Simulation summary

orthorhombic BiSc₃Te₂ (Immm) / r²SCAN / D_calc 6.36 g/cm3 / formation energy ΔEcp relative to the most competing phases 53 meV atom⁻¹ / atomization energy per atom 4.28 eV per atom / DOS at EF 0.64 per eV per atom
orthorhombic BaCuScS₃ (011) (Cmcm), Cu termination above 2 S / r²SCAN / outward relaxation of surface Cu atoms relative to the slab center -0.35 Å
trigonal PtSSe (P-3m1), 2D sheet, 4 monolayers / rev-vdW-DF2 / cleavage energy 0.46 J m-2
orthorhombic NbPd₂ (Immm) / TM / electronic density of states near the Fermi level (within about 0.2 eV) 0.619 states/eV per atom / mean carrier speed at the Fermi energy 5.482 10⁵ m/s